Simulation summary

r2SCAN+rVV10 predicts that BaPdBi (P-6m2, no. 187) has a Ba 5d projected DOS at the Fermi level (states/eV per Ba atom) of 0.42, a Pd 4d projected DOS at the Fermi level (states/eV per Pd atom) of 0.49, a Bi 6s projected DOS at the Fermi level (states/eV per Bi atom) of 0.018 and a Bi 6p projected DOS at the Fermi level (states/eV per Bi atom) of 1.03.

DFT-r2SCAN gives CoNi12Al3 (P4/mmm, no. 123) an electronic DOS at the Fermi energy of 0.58 per eV per atom.